Task: estimate the PBEsol+DMFT result for orthorhombic W2VSnS8 (Imm2).
Answer: linear specific heat coefficient γ 31.74 mJ/(mol K²)

Q: What does r2SCAN give for BaYbAgS3 (C2/m)?
A: The energy above hull (E_hull) is 0.0 meV per atom, the cohesion energy is 4.38 eV per atom, the Fermi-level density of states is 0.75 per eV per atom, the γ_band is 10.62 mJ/(mol K²), the mass density is 5.85 g/cm³ and the DFT+SOC formation energy is -1.759 eV per atom.

Q: What does r2SCAN give for rhombohedral Pr2Fe17C3 (R-3m)?
A: The energy above hull (E_hull) is 70 meV per atom, the Fermi-level density of states is 0.46 per eV per atom, the γ_band is 23.8 mJ/(mol K²), the mass density is 7.41 g/cm³ and the M_tot (excl. 4f) is 42.17 μB per formula unit.

Q: What does PET-OMat, harmonic, on a structure that the potential relaxed and DFT didn't give for Rh2WO7 (P21)?
A: The edge ratio ν_high/ν_low of the lowest-lying vibrational band gap predicted by an ML potential (1 for a gapless spectrum) is 1.07, the MLIP zero-point energy E_ZPE is 73.3 meV per atom and the MLIP vibrational entropy S_vib at 298 K is 170 J/(mol K).